{"formula": "Al-doped type-B CoSi2/Si(111) interface (Al on Si site)", "case": "1.95×10¹⁴/cm²", "xc": "r2SCAN", "remark": "an idealized interface; this method failed its lab check", "n-type SBH [eV]": 0.54, "barrier height for hole injection from the contact [eV]": 0.24}
{"formula": "(213) Cu4MnTe4 surface", "sg": "I-42m", "xc": "r2SCAN", "surface energy per unit area [J/m^2]": 0.4}